Computed values

We ran DFT (r2SCAN) on Mg4CdZnS6 [P2/m] (at 2 GPa) and found that its calculated band-gap energy is 2.01 eV.

We ran DFT (r2SCAN) on HfPtZr [P4/mmm] and found that its ε″ (interband, 3 eV) is 16 and its ε″ (interband, 5 eV) is 14.

When Li at an interstitial site (Li_i) in K4(H2P2O7)2·H2O [C2/c] (growth conditions most conducive to defect formation) is calculated with r2SCAN with HSE06 band edges (remark: further charges may be stable), the formation energy E_f of the defect with charge +1 for a Fermi level at the top of the valence band is -2.37 eV.

When a (010)-oriented AgBi3 surface [Imm2] is calculated with r2SCAN+rVV10, the surface formation energy is 0.41 J/m^2.

We ran DFT (r2SCAN) on In8Mg4Pd3 [P-4m2] and found that its ħω_p is 6.01 eV, its rms band velocity at the Fermi level is 9.06 ×10⁵ m/s, its electrical resistivity times electron MFP is 13.3 ×10⁻¹⁶ Ω m², its ωp,min is 5.30 eV, its largest intraband plasma frequency is 6.33 eV and its resistivity × MFP along the best axis is 12.1 ×10⁻¹⁶ Ω m².

We ran r2SCAN with HSE06 band edges on K at the Ba position (K_Ba) in Al2B2BaO7 [R32] (remark: further charges may be stable) and found that its full width at half maximum of the emission band at room temperature for electron capture at charge 0 is 0.81 eV.

When CsCl-type BeNi is calculated with DFT (r2SCAN), the formation energy from the elements is -0.46 eV/atom.

When 99Ru Mössbauer spectroscopy of Pt2Ru3Y8 [Cmmm] is calculated with DFT (r2SCAN), the average isomer shift relative to Ru metal is 0.08 mm/s.

We ran DFT (r2SCAN) on LaScTe3 [Pnma] and found that its mass per unit volume is 5.86 g/cm³, its energy above the lowest-energy combination of other phases is 2 meV atom⁻¹ and its cohesive energy (E_coh) is 4.62 eV/atom.

When Cd2O7Sb2 [C2/m] is calculated with DFT (PBEsol), the reciprocal of the direction-averaged inverse hole effective mass is 2.027 m₀, the isotropic shear modulus μ (Hill approximation) is 23.31 GPa, the Young's modulus (Voigt–Reuss–Hill average) is 63.88 GPa, the VRH Poisson's ratio is 0.370 and the vL (polycrystal) is 4.494 km s⁻¹.

When O1-NiO2 is calculated with r2SCAN+U+rVV10, the EFG Vzz (Ni) is -2.05 ×10²¹ V/m², the (Vxx − Vyy)/Vzz at the Ni site is 0.00, the magnitude of CQ(Ni) is 8.02 MHz, the highest Ni NQR frequency is 4.01 MHz, the EFG Vzz (O) is -4.03 ×10²¹ V/m² and the (Vxx − Vyy)/Vzz at the O site is 0.00.

When ordered Ga0.5Al0.5As [P3m1] (+1% (0001) biaxial strain) is calculated with DFT (r2SCAN), the frequency of the lowest Γ-point optical mode (negative values denote imaginary frequencies) is 66.76 cm⁻¹, the κl,avg (300 K) is 41.74 W/mK, the lattice contribution to the thermal conductivity normal to the c axis at room temperature is 45.08 W/mK and the mean phonon thermal conductivity κph at room temperature, excluding phonon-isotope scattering is 42.61 W/mK. Experimentally, unstrained Ga0.5Al0.5As (alloy, F-43m) has a thermal conductivity of 11 W/(m K) (alloy).

When Y3GeN2 [P63/mmc] is calculated with DFT (r2SCAN), the ε″ (interband, 0.5 eV) is 25, the ε″ (interband, 0.75 eV) is 21, the ε″ (interband, 1 eV) is 23, the ε″ (interband, 1.25 eV) is 21, the ε″ (interband, 1.5 eV) is 20 and the ε″ (interband, 2 eV) is 11.

We ran r2SCAN+rVV10 on AsBa7Bi2O2 [I4/mmm] and found that its modulus of rigidity (G) is 19.5 GPa, its Young's modulus E is 50.0 GPa, its Poisson's ratio is 0.28, its mass per unit volume is 6.12 g/cm³, its modulus of hydrostatic compression is 38.4 GPa and its universal anisotropy index A^U is 0.13.

When a random alloy of In0.75V0.25N [P63mc] is calculated with DFT (r2SCAN), the mixing energy is 124.0 meV atom⁻¹, the mixing enthalpy interaction parameter is 1.323 eV per shared site, the mass per unit volume is 6.40 g/cm³ and the volume expansion relative to Vegard's rule is 3.5 %.

We ran DFT (r2SCAN) on Ag5Au4In [C2/m] and found that its mean net atomic charge of Ag from Bader analysis is 0.13 e, its mean net atomic charge of Au from Bader analysis is -0.35 e and its mean net atomic charge of In from Bader analysis is 0.75 e.

When Cl2Cs8O3 [C2/m] is calculated with r2SCAN+rVV10 shifted to the HSE06 gap, the RI at 589 nm (36° from the c axis) is 1.78, the refractive index n at 19° from [100] (λ = 589 nm) is 1.84 and the real part of the refractive index for E ∥ b at 589 nm is 1.85.

We ran DFT (r2SCAN) on AsLaNRh [P4/nmm] and found that its shortest As–N bond length is 1.87 Å, its shortest La–N bond length is 2.38 Å and its shortest Rh–As bond length is 2.43 Å.

When La7Ni3 [P63mc] is calculated with DFT (r2SCAN), the ε″ (interband, 0.5 eV) is 121, the ε″ (interband, 0.75 eV) is 77, the ε″ (interband, 1 eV) is 53, the ε″ (interband, 1.25 eV) is 40, the ε″ (interband, 1.5 eV) is 29 and the ε″ (interband, 2 eV) is 21.

When Ge2InNbO8 [I-4m2] is calculated with DFT (r2SCAN) (remark: signs depend on the cell's orientation), the second-order nonlinear coefficient d31 is 2.65 pm/V.

When C4OZr5 [R-3m] is calculated with DFT (r2SCAN), the shortest Zr–C bond length is 2.25 Å and the shortest Zr–O bond length is 2.40 Å.

When Ca2PH [P-3m1] is calculated with hybrid DFT (HSE06) (remark: without LO-TO splitting), the maximum zone-center phonon frequency (no LO-TO splitting) is 552 cm⁻¹.

When Bi2IrRhZr2 [Pm] is calculated with DFT (r2SCAN), the energy offset between the first and second valence bands is 0.00 eV.

We ran r2SCAN+rVV10 on RaCmCl5 [C2/c] and found that its calculated smallest direct gap is 3.87 eV and its calculated energy gap including spin-orbit interaction is 3.37 eV.

When B2Cr5Si [I4/mcm] is calculated with DFT (r2SCAN), the modulus of rigidity (G) is 160 GPa and the Young's modulus E is 363 GPa.

When Al4Ni3Pd [P4/mmm] is calculated with DFT (r2SCAN), the wavelength at the reflectance minimum is 580 nm and the R at the reflectance dip is 29 %.

We ran r2SCAN+rVV10 on I4LaSr [C2/c] and found that its n(La 5d) per atom summed over filled states is 2.1, its n(La 4f) per atom summed over filled states is 0.2, its barycentre of the filled part of the La 4f band referenced to the Fermi energy is -2.70 eV, its n(I 5p) per atom summed over filled states is 5.5 and its barycentre of the filled part of the I 5p band referenced to the Fermi energy is -5.11 eV.

When Ba7O12Ru2 [P21212] is calculated with hybrid DFT (HSE06), the calculated smallest direct gap is 2.86 eV.

We ran DFT (r2SCAN) on YTa2Ru2 [I4/mmm] and found that its formation energy from the elements is -0.32 eV/atom.

When C6H9CdCl2N3S [P-1] is calculated with r2SCAN+rVV10, the ⟨V_Bader⟩(Cd) is 17.8 Å3, the ⟨V_Bader⟩(C) is 9.3 Å3, the ⟨V_Bader⟩(N) is 13.1 Å3, the ⟨V_Bader⟩(H) is 5.6 Å3, the ⟨V_Bader⟩(S) is 29.7 Å3 and the ⟨V_Bader⟩(Cl) is 32.1 Å3.

When Hg3Mg3Se5Te [P3m1] (cell parameters taken from Cd3Hg3Se5Te) is calculated with PET-OMAD-S (machine-learned potential), the frequency of the lowest Γ-point optical mode (negative values denote imaginary frequencies) is 15.53 cm⁻¹.

We ran DFT (r2SCAN) on ordered Mn2RuAl0.5Ga2.5 [I4mm] (remark: not the ground state) and found that its formation energy from the elements is -0.27 eV/atom.